DFT results

compound, symmetry, method, formation energy [eV per atom]
HgInAsSe, R3m, r²SCAN, -0.34